Computed values

1. tetragonal LaPdAgGe2 (space group I-4m2): r²SCAN bulk modulus 102 GPa
2. K3NiO2 (space group P41212): r²SCAN bulk modulus 27 GPa
3. tetragonal LaRhGa4Si2 (space group P4/mmm): r²SCAN bulk modulus 100 GPa
4. Y12Co6Sn (space group Im-3): r²SCAN bulk modulus 55 GPa
5. orthorhombic ZnGeN2: r²SCAN bulk modulus 186 GPa
6. cubic TiCoNiZn (space group F-43m): PET-OMat-S (machine-learned potential) bulk modulus 160 GPa
7. cubic HfCu3 (space group Pm-3m): HSE06 bulk modulus 119 GPa
8. YRhAg2 (space group I4/mmm): r²SCAN bulk modulus 112 GPa
9. rhombohedral Mg2Be2ON2 (space group R-3m): r²SCAN+rVV10 bulk modulus 190 GPa
10. Y2Ag7O2Br7Cl2 (space group P4/nmm): r²SCAN bulk modulus 49 GPa
11. tetragonal CaAl2Te4 (space group I422): r²SCAN+rVV10 bulk modulus 31 GPa
12. BaIr2As2 (space group I4/mmm): r²SCAN bulk modulus 96 GPa